{"compound": "Ti2CrPd", "space_group": "P4/mmm", "method": "r2SCAN", "magnetic moment per formula unit [μB]": 0.3}
{"compound": "MgZr3Co4", "space_group": "C2/m", "method": "r2SCAN", "remark": "another spin order may be lower", "magnetic moment per formula unit [μB]": 2.38}
{"compound": "Mg2NiIrO6", "space_group": "R3", "method": "r2SCAN", "magnetic moment per formula unit [μB]": 1.0}
{"compound": "Ca4CeN4", "space_group": "C2/m", "method": "r2SCAN", "magnetic moment per formula unit [μB]": 0.00}
{"compound": "AgNbO3", "space_group": "R-3", "method": "r2SCAN", "magnetic moment per formula unit [μB]": 0.00}
{"compound": "ReFeCoGe", "space_group": "F-43m", "method": "WC", "remark": "another spin order may be lower", "magnetic moment per formula unit [μB]": 3.46}
{"compound": "SBr2", "space_group": "Aea2", "method": "r2SCAN+D4", "magnetic moment per formula unit [μB]": 0.00}
{"compound": "MoInO4", "space_group": "Cmmm", "method": "HSEsol", "magnetic moment per formula unit [μB]": 1.00}
{"compound": "BaReF6", "space_group": "R-3", "method": "DD-RSH-CAM", "remark": "other calculations of this phase find no net moment", "magnetic moment per formula unit [μB]": 3.00}
{"compound": "Ca4MgSe3F4", "space_group": "R-3m", "method": "r2SCAN", "magnetic moment per formula unit [μB]": 0.00}
{"compound": "Pb2MnZnO2SeS", "space_group": "P3m1", "method": "Hartree-Fock", "remark": "another spin order may be lower", "magnetic moment per formula unit [μB]": 5.00}
{"compound": "MnGe", "space_group": "P213", "method": "HSE12s", "remark": "other calculations of this phase find no net moment", "magnetic moment per formula unit [μB]": 3.13}